According to r²SCAN, δ-WN (P-6m2) has a cell volume of 20.32 Å³, a number of formula units Z of 1 and a volume per atom of 10.16 Å³.